Crystal & Space group & Method & ε$_{2}$^inter(3 eV) & ε$_{2}$^inter(5 eV) \\
\hline
CoHf$_{3}$B$_{7}$ & Cmcm, No. 63 & DFT (r2SCAN) & 13 & 9.5 \\